Computed values

Crystal & Symmetry & System & Functional & Remark & Cleavage energy [J/m2] \\
\hline
BiSbSeTe2 & R3m & sheet, 2 layers & PBE+D3 & - & 0.5 \\
cadmium chloride & R$\bar{3}$m, No. 166 & nanosheet, 2 layers thick & PET-MAD-S 1.6+D3(BJ) (machine-learned potential) & - & 0.2 \\
HfSTe & P3m1, No. 156 & nanosheet, 2 layers thick & PBE+D3(BJ) & - & 0.4 \\
AgBP2S6 & C2 & sheet, 2 layers & r2SCAN+rVV10 & - & 0.2 \\
BiSbTe$_3$ & R3m, No. 160 & nanosheet, 2 layers thick & PBE+D3(BJ) & - & 0.5 \\
lead bromide & R$\bar{3}$m, No. 166 & nanosheet, layer count 1 & rVV10 & - & 0.2 \\
β-indium monoselenide & P6$_3$/mmc, No. 194 & nanosheet, 2 layers thick & PBEsol+D3 & - & 0.4 \\
Mo$_2$WS$_6$ & Cm, No. 8 & nanosheet, 2 layers thick & PBE+D3(BJ) & - & 0.6 \\
HfSSe & P3m1, No. 156 & nanosheet, 5 layers thick & SevenNet-0+D3(BJ) (machine-learned potential) & - & 0.5 \\
H$_2$P$_2$ZrO$_6$ & P$\bar{3}$m1, No. 164 & nanosheet, layer count 1 & PET-MAD-S 1.6+D3(BJ) (machine-learned potential) & - & 0.3 \\
W$_2$S$_3$Se & P2/m, No. 10 & nanosheet, 4 layers thick & PET-OMat-S+D3(BJ) (machine-learned potential) & - & 0.6 \\
CdGeBr$_6$ & R3, No. 146 & nanosheet, layer count 1 & SevenNet-0+D3(BJ) (machine-learned potential) & - & 0.2 \\
Ga$_2$AsI & Cm, No. 8 & nanosheet, 2 layers thick & rVV10 & - & 0.3 \\
ZnCd$_2$Cl$_6$ & C2/m, No. 12 & nanosheet, 2 layers thick & PET-OMAD-S+D3(BJ) (machine-learned potential) & - & 0.3 \\
tantalum disulfide & R$\bar{3}$m, No. 166 & nanosheet, layer count 1 & optB88-vdW & doubtful: it includes the strain energy of another functional's geometry & 0.4 \\
Th$_2$SeS$_5$ & Pm, No. 6 & nanosheet, layer count 1 & r2SCAN+D3(BJ) & - & 0.3 \\
MoW$_3$S$_6$Se$_2$ & Cm, No. 8 & nanosheet, 2 layers thick & SevenNet-l3i5+D3(BJ) (machine-learned potential) & - & 0.6 \\
TiSeTe & P3m1, No. 156 & nanosheet, layer count 1 & DFT-LDA & - & 0.3 \\
GaInSeTe & R3m, No. 160 & nanosheet, layer count 1 & PBE+D3(BJ) & - & 0.3 \\
HZO & C2/m, No. 12 & nanosheet, 2 layers thick & PET-OMat-S+D3(BJ) (machine-learned potential) & - & 0.5 \\
In4S2SeTe & Cm, No. 8 & two-dimensional crystal, 2-layer slab & PET-MAD-S 1.6+D3(BJ) (machine-learned potential) & - & 0.3 \\
W$_5$S$_6$Se$_4$ & Cm, No. 8 & nanosheet, layer count 1 & PET-OMAD-S+D3(BJ) (machine-learned potential) & - & 0.9 \\
WSSe & P3m1, No. 156 & nanosheet, 2 layers thick & PBE+D3(BJ) & - & 0.6 \\
MoWS$_2$Se$_2$ & Cm, No. 8 & nanosheet, 5 layers thick & PET-OMAD-S+D3(BJ) (machine-learned potential) & - & 0.9 \\
Zr$_3$HfSe$_8$ & P$\bar{3}$m1, No. 164 & nanosheet, layer count 1 & MACE-MPA-0+D3(BJ) (machine-learned potential) & - & 0.4 \\
CdCl2-type nickel chloride & - & nanosheet, 3 layers thick & rev-vdW-DF2 & - & 0.2 \\
WMoSe4 & Pmma & sheet, 2 layers & PET-OMat-S+D3(BJ) (machine-learned potential) & - & 0.6 \\
BiSbSe$_3$ & R3m, No. 160 & nanosheet, layer count 1 & PBE+D3(BJ) & - & 0.4 \\
CdI2-type magnesium iodide & - & nanosheet, 2 layers thick & r2SCAN+D3(BJ) & - & 0.2 \\
magnesium alanate & P$\bar{3}$m1, No. 164 & nanosheet, layer count 1 & PET-MAD-S 1.6+D3(BJ) (machine-learned potential) & - & 0.4 \\
ZrHf$_2$S$_6$ & C2/m, No. 12 & nanosheet, layer count 1 & vdW-DF-C09 & - & 0.5 \\
NbS$_2$Cl$_2$ & C2/m, No. 12 & nanosheet, 2 layers thick & PBE+D3(BJ) & - & 0.3 \\